{"compound": "trigonal GeSiC", "space_group": "P3m1, trigonal", "system": "at a pressure of 3 GPa", "method": "GGA-PBEsol", "lowest optical phonon frequency at Γ (imaginary shown as negative) [cm-1]": 73.95}